Computed values

compound & space group & case & functional & remark & result \\
\hline
MnV$_{2}$Te$_{4}$ & Fd$\bar{3}$m, no. 227 & - & r2SCAN+rVV10 & - & magnitude of m$_{s}$(Mn) with SOC 4.18 μ_B; magnitude of m$_{s}$(V) with SOC 2.33 μ_B; total spin moment M$_{spin}$ with spin–orbit coupling (SOC) 9.05 μB per formula unit \\
V$_{2}$Ni & Fmmm, no. 69 & - & r2SCAN meta-GGA & - & magnitude of the Ni quadrupole coupling constant 3.33 MHz; highest Ni NQR frequency 1.67 MHz \\
FeIrO$_{4}$ & I4$_{1}$md, no. 109 & (100) surface & r2SCAN meta-GGA & - & workfunction 6.3 eV \\
CoPdTeO6 & P-31c & - & r2SCAN+U & - & EFG tensor eigenvalue V$_{zz}$ for Co 8.46 ×10²¹ V/m²; EFG asymmetry parameter η at the Co site 0.00; magnitude of the Co quadrupole coupling constant 85.9 MHz; highest Co NQR frequency 18.4 MHz; EFG tensor eigenvalue V$_{zz}$ for Te 5.62 ×10²¹ V/m²; EFG asymmetry parameter η at the Te site 0.00 \\
chalcopyrite CuGaSe$_{2}$ & - & - & r2SCAN with spin–orbit coupling & The undoped crystal's own electrons and holes change the coefficient by 10 μV/K or more up to 10¹⁸ per cm³ at 600 K and up to 10¹⁹ at 900 K, and the second set's often at heavier doping and lower temperature too. Those values, of which some even have their sign reversed, hang on the gap, and on giving electrons and holes the same relaxation time. r2SCAN usually makes a gap too narrow. HSE06 gives these bands a gap of 1.30 eV & undoped Seebeck coefficient at 300 K -693 μV K⁻¹; undoped Seebeck coefficient at 600 K -350 μV K⁻¹; undoped Seebeck coefficient at 900 K -226 μV K⁻¹ \\
MgZr$_{3}$Tc$_{8}$ & P3m1, no. 156 & - & r2SCAN meta-GGA & - & decomposition energy ΔE$_{d}$ (compound minus competing phases) 10 meV per atom; DOS(E$_{F}$) 0.93 per eV per atom \\
Ba$_{2}$GaSbO & P2$_{1}$/m, no. 11 & 300 K & r2SCAN+rVV10 & - & 100 × F$_{cubic}$/F$_{harmonic}$ at classical thermal displacements 21; % of heat-carrying phonon scattering from 4ph processes 8; percentage contribution of tunneling to thermal conductivity 3 \\
MgPTe3 & R-3 & - & r2SCAN+rVV10 & - & number of electrons in occupied 3p states per P atom 3.2; VBM-referenced center of mass of the occupied P 3p partial DOS -5.58 eV; number of electrons in occupied 5s states per Te atom 1.9; VBM-referenced center of mass of the occupied Te 5s partial DOS -10.45 eV; number of electrons in occupied 5p states per Te atom 4.5; VBM-referenced center of mass of the occupied Te 5p partial DOS -2.03 eV \\